Calculated properties

With r2SCAN+rVV10, we obtain for BaIn2Se2S2 [Cccm, #66] a modulus of rigidity of 18.3 GPa, an elastic modulus of 46.4 GPa, a Poisson's ratio ν of 0.27, a ρ of 4.73 g/cm³, a bulk modulus of 31.8 GPa and an A^U of 0.42. With r²SCAN, we obtain for ScAuGa2 [Cmcm, #63] a modulus of rigidity of 44.5 GPa, an elastic modulus of 118 GPa, a Poisson's ratio ν of 0.32, a ρ of 9.01 g/cm³, a bulk modulus of 109 GPa and an A^U of 0.57. With r²SCAN, we obtain for Y3ScZn2 [Pmc21, #26] a modulus of rigidity of 33.9 GPa, an elastic modulus of 85.0 GPa, a Poisson's ratio ν of 0.25, a ρ of 5.01 g/cm³, a bulk modulus of 57.5 GPa and an A^U of 0.23. With r2SCAN+U, we obtain for SrCu(PO4)F [P212121] a modulus of rigidity of 37 GPa and an elastic modulus of 98 GPa. Calculations on Hf3Se4 [C2/m, #12] with r²SCAN yield a modulus of rigidity of 43.7 GPa, an elastic modulus of 112 GPa, a Poisson's ratio ν of 0.28, a ρ of 9.20 g/cm³, a bulk modulus of 85.3 GPa and an A^U of 0.84. With r²SCAN, we obtain for CsRbSc4Hf6N12 [P2/m] a modulus of rigidity of 108 GPa and an elastic modulus of 268 GPa. With r²SCAN, we obtain for Sc2Ir5B4 [Fmmm, #69] a modulus of rigidity of 117 GPa, an elastic modulus of 301 GPa, a Poisson's ratio ν of 0.29, a ρ of 12.6 g/cm³, a bulk modulus of 235 GPa and an A^U of 0.37. Calculations on V4W3Ru2 [P-3m1, #164] with r²SCAN yield a modulus of rigidity of 128 GPa, an elastic modulus of 331 GPa, a Poisson's ratio ν of 0.30, a ρ of 12.5 g/cm³, a bulk modulus of 272 GPa and an A^U of 0.12.